First-principles data

| crystal | symmetry | functional | result |
|---|---|---|---|
| BaAu2Se2 | #5 | r²SCAN+rVV10 | conventional cell volume (Z = 2) 284.4 Å³ |
| WAl | #227 | PET-OMAD-S (machine-learned potential) | conventional cell volume (Z = 8) 240.5 Å³ |
| C15 SmRu2 | - | r²SCAN | conventional cell volume (24 atoms) 434.6 Å³ |
| Zn2SiTe4 | #82 | r²SCAN | conventional cell volume (Z = 2) 416.6 Å³ |
| Hf3OsAu2Al | #63 | r²SCAN | conventional cell volume 506.5 Å³; number of atoms in the cell 28 |
| CsNaHgS2 | I-4m2 | HSE | conventional cell volume (10 atoms) 284.5 Å³ |
| K3NbH6 | P21/c | r²SCAN | conventional cell volume 348.6 Å³; number of formula units Z 2 |
| Y4PdGa3 | #44 | GGA-PBEsol | conventional cell volume 364.7 Å³; number of formula units Z 2 |